{"formula": "barium titanium oxide", "sg": "P63/mmc, #194", "xc": "rigid-ion Morse (force field)", "volume of the unit cell [Å³]": 154.9, "number of atoms in the cell": 10, "volume per atom [Å³]": 15.49}
{"formula": "CaMgO4", "sg": "P21/c, #14", "xc": "GGA-PBE", "volume of the unit cell [Å³]": 139.0, "number of formula units Z": 2}
{"formula": "LaThC", "sg": "P3m1", "xc": "r2SCAN+rVV10", "cell volume (3 atoms) [Å³]": 77.46, "volume per atom [Å³]": 25.82}
{"formula": "silver vanadium oxide", "sg": "Cm, #8", "xc": "r²SCAN", "volume of the unit cell (34 atoms) [Å³]": 450.8}
{"formula": "Cd5PbSe6", "sg": "R3, #146", "xc": "AM05", "unit cell volume (hexagonal axes) [Å³]": 1084, "number of atoms in the cell": 36}
{"formula": "cubic antiperovskite CuNNi3", "xc": "r²SCAN", "volume of the conventional unit cell [Å³]": 50.70, "number of formula units Z": 1}
{"formula": "SrSc2ZrO6", "sg": "P-3m1", "xc": "r²SCAN", "cell volume (Z = 1) [Å³]": 137.2}
{"formula": "CdPbSe2", "sg": "P4/mmm", "xc": "HSE", "cell volume V [Å³]": 105.1, "number of formula units Z": 1}